First-principles data

| formula | symmetry | system | functional | result |
|---|---|---|---|---|
| anti-CdI2-type Ta2C | - | +0.8% biaxial strain parallel to (11-20) | r2SCAN | lowest optical phonon frequency at Γ (imaginary shown as negative) 117.9 cm^-1 |
| barium calcium ruthenium oxide (Ba2CaRuO6) | Fm-3m, #225 | - | r2SCAN | Ba-5d N(EF) per eV per Ba atom 0.12; Ca-3d N(EF) per eV per Ca atom 0.043; Ru-4d N(EF) per eV per Ru atom 2.31; O-2p N(EF) per eV per O atom 0.54 |
| hafnium zirconium sulfide (HfZr2S6) | C2/m, #12 | - | r²SCAN+rVV10 | m*_DOS,h 2.9 m_e; valence-band effective DOS at 300 K 1.3e+20 cm^-3; energy separation between the two highest valence bands 0.12 eV |
| MgCoSn2V3(PO4)6 | P1 | - | r²SCAN+U | nearest-neighbour bond length d(P–O) 1.50 Å; nearest-neighbour bond length d(V–O) 1.82 Å; nearest-neighbour bond length d(Co–O) 1.95 Å; nearest-neighbour bond length d(Mg–O) 1.97 Å; nearest-neighbour bond length d(Sn–O) 2.20 Å |